DFT results

* Ca3PtGa3Sn2(10-10) surface (space group No. 189), thickness t = 12.5 Å: HSE06 electronic density of states near the Fermi level (within about 0.2 eV) 0.380 states/eV per atom
* BaLaAuS3 (space group No. 63), neutral missing S atom (v(S)), S-rich limit: r2SCAN energy of formation 2.39 eV
* Ca2Pd6Sb3 (space group No. 189): r2SCAN Fermi-level DOS including spin-orbit effects 0.27 per eV per atom
* BaNiTeO6 (space group No. 149): r2SCAN+U mass per unit volume 5.40 g/cc, energy above the convex hull of competing phases 14 meV atom⁻¹